Crystal & Symmetry & Functional & Result \\
\hline
manganese selenide & P63mc, no. 186 & DFT-PBE & magnetic moment 0.00 μB/formula unit \\
LuO(OH) & P21/m & r2SCAN+D4 & total spin moment per formula unit 0.00 μB \\